{"formula": "CoBrCl", "sg": "I212121, orthorhombic", "xc": "r²SCAN+U", "magnetic moment [μB/formula unit]": 0.00}
{"formula": "La2Mo2O9", "sg": "P1", "xc": "r²SCAN+rVV10", "net moment [μB/formula unit]": 0.00}
{"formula": "GdFeGeO5", "sg": "Pbam, orthorhombic", "xc": "r²SCAN+U", "net moment [μB/formula unit]": 0.00}
{"formula": "Mn4C5", "sg": "I4/m", "xc": "LDA", "remark": "another spin order may be lower", "net magnetic moment per formula unit [μB]": 3.41}
{"formula": "Cr3Si-type Ti3Hg", "xc": "r²SCAN+rVV10", "net moment [μB/formula unit]": 0.00}
{"formula": "Pb4PuTe5", "sg": "I4/mmm", "xc": "r²SCAN+rVV10", "magnetic moment [μB per formula unit]": 5.81}
{"formula": "MnV3P2", "sg": "I4mm", "xc": "LDA", "remark": "another spin order may be lower", "magnetic moment [μB per formula unit]": 3.08}
{"formula": "Fe3Co3Ni2", "sg": "Pmmm, orthorhombic", "xc": "r²SCAN", "net moment [μB/formula unit]": 14.69}
{"formula": "Tc4Os4CN", "sg": "P3m1, trigonal", "xc": "r²SCAN", "magnetic moment per formula unit [μB]": 0.00}
{"formula": "Th3Pt4", "sg": "R-3, rhombohedral", "xc": "r²SCAN", "total spin moment per formula unit [μB]": 0.00}
{"formula": "potassium plumbite", "sg": "P-1, triclinic", "xc": "r²SCAN+rVV10", "total magnetic moment [μB/formula unit]": 0.00}
{"formula": "V2WMoS8", "sg": "P-6m2, hexagonal", "xc": "PBE+D3(BJ)", "remark": "another spin order may be lower", "net magnetic moment per formula unit [μB]": 1.51}
{"formula": "Eu2CN2O2", "sg": "P-3m1", "xc": "PBEsol", "total magnetic moment [μB per formula unit]": 12.00}
{"formula": "CoNiAg", "sg": "P3m1, trigonal", "xc": "r²SCAN", "remark": "another spin order may be lower", "net moment per formula unit [μB]": 2.49}
{"formula": "Mo2SiAs", "sg": "P-6m2, hexagonal", "xc": "PBEsol", "net moment per formula unit [μB]": 0.00}
{"formula": "HfMnSe4", "sg": "C2/m, monoclinic", "xc": "r²SCAN", "remark": "another spin order may be lower", "total magnetic moment [μB per formula unit]": 3.04}